Within r²SCAN, a (100)-oriented Al₂AsInSb₂ surface [Imm2] (10.8 Å film) is found to have a calculated minimum direct energy gap of 1.365 eV.
Within r²SCAN, Au₄Pd₃Sc₂ [C2/m] is found to have a bare intraband plasma frequency ħω_p of 4.28 eV, a minimum unscreened ħω_p over polarizations of 4.00 eV, an energy of the lowest plasmon mode of 10.11 eV, a solar-weighted absorptance of an optically thick sample of 45 %, a T_lum (film thickness 10 nm) of 26 % and a hyperbolic bandwidth of 0.00 eV.